Formula & Symmetry & Functional & Remark & Magnetic moment per formula unit [μB] \\
\hline
Sr$_2$P$_2$O$_7$ & P$\bar{1}$ & HSE & - & 0.00 \\
TlBi & Pmma & r2SCAN+rVV10 & - & 0.00 \\
CrZr$_2$O$_{12}$As$_2$ & Pbcn & r²SCAN & - & 0.00 \\
InNa$_5$S$_2$ & P4/nmm & r2SCAN+rVV10 & - & 0.00 \\
PdMgSr & P4/nmm & GGA-PBEsol & - & 0.00 \\
NbSi2N4 & R3m & r²SCAN & - & 0.00 \\
BaMgSbAs & P4/nmm & r²SCAN & - & 0.00 \\
Al$_6$Ni$_3$Co$_2$Ru & P2/m & MS-PBEl & another spin order may be lower & 0.90 \\
Sn$_2$SbAs$_3$ & Imm2 & r2SCAN+rVV10 & - & 0.00 \\
InZn$_2$Ti & P4/mmm & r2SCAN+rVV10 & - & 0.00 \\
SnFeAg$_2$Se$_4$ & Pmn2$_1$ & HSE & not the ground state & 4.0 \\
Co$_2$O$_3$F & Cmce & r2SCAN+U & - & 0.00 \\